DFT results

formula  symmetry  system  theory  result
Y3Sc3IrGe2 (yttrium scandium iridium germanide)  #38  -  DFT-r2SCAN  energy above hull 0.0 meV/atom; cohesive energy 5.23 eV/atom; states at Fermi level 0.48 per eV per atom; unenhanced Sommerfeld coefficient 10.17 mJ/(mol K²); density 5.97 g/cm³; formation energy with spin-orbit coupling -0.865 eV/atom
Co3Ni4  R3  +1.5% shear strain between [1-100] and [0001]  PBEsol+DMFT  electronic heat capacity coefficient γ 129.29 mJ/(mol K²)
Rb2Zn3BeF12  R-3m  -  DFT-r2SCAN  energy above hull 59 meV/atom; cohesive energy 3.67 eV/atom; states at Fermi level 0.26 per eV per atom; unenhanced Sommerfeld coefficient 11.2 mJ/(mol K²); density 4.09 g/cm³
Cs3Tl2AgBr9 (cesium thallium silver bromide)  #164  -  r2SCAN+rVV10  energy above hull 0.0 meV/atom; cohesive energy 2.82 eV/atom; states at Fermi level 0.09 per eV per atom; unenhanced Sommerfeld coefficient 3.1 mJ/(mol K²); density 5.20 g/cm³; formation energy with spin-orbit coupling -1.233 eV/atom
Y2Co4AlGe3 (yttrium cobalt aluminum germanide)  #115  -  DFT-r2SCAN  energy above hull 106 meV/atom; cohesive energy 4.72 eV/atom; states at Fermi level 0.71 per eV per atom; unenhanced Sommerfeld coefficient 16.8 mJ/(mol K²); density 6.93 g/cm³
MgNi2Ga intermetallic  #225  -  PBEsol+DMFT  electronic heat capacity coefficient γ 6.308 mJ/(mol K²)
GeMoO4  #109  -  r2SCAN+U  isochoric heat capacity (50 K) 8.4 J/(mol K); isochoric heat capacity (100 K) 33.6 J/(mol K); isochoric heat capacity (200 K) 80.4 J/(mol K); isochoric heat capacity (298 K) 107.4 J/(mol K); isochoric heat capacity (600 K) 136.2 J/(mol K); isochoric heat capacity (1000 K) 144.6 J/(mol K)
Sc6ZnIn  P4/mmm  -  DFT-r2SCAN  energy above hull 69 meV/atom; cohesive energy 3.74 eV/atom; states at Fermi level 0.83 per eV per atom; unenhanced Sommerfeld coefficient 15.68 mJ/(mol K²); density 4.21 g/cm³